Computed values

* Sc₃Mg₃PdAu₂ in P6̄2m, #189: DFT-r2SCAN Sc-site V_zz 1.39 ×10²¹ V/m², EFG asymmetry (Sc) 0.65, Sc quadrupolar coupling constant C_Q (absolute value) 7.42 MHz, position of the highest-frequency peak in the scandium NQR spectrum 1.52 MHz, Mg-site V_zz -0.37 ×10²¹ V/m²
* CuIn₄SnS₈ in R3m, #160: DFT-r2SCAN average Cu vibrational frequency ω_av 94 1/cm, average In vibrational frequency ω_av 114 1/cm, average Sn vibrational frequency ω_av 116 1/cm, average S vibrational frequency ω_av 230 1/cm
* BaMo₂O₅(SeO₃)₂ in Cmc2₁, #36, hole carriers: r2SCAN+SOC (remark: The holes are so heavy that they may hop rather than move in bands, which the calculation assumes) largest ratio of power factor to scattering time at room temperature 5.8 ×10¹⁰ W/(m K² s), largest ratio of power factor to scattering time at 600 K 7.1 ×10¹⁰ W/(m K² s), largest ratio of power factor to scattering time at 900 K 6.8 ×10¹⁰ W/(m K² s)
* chalcopyrite CuAlSe2 in I-42d, neutral Cu vacancy, Cu-rich: DFT-r2SCAN ΔE_f without atomic relaxation 0.41 eV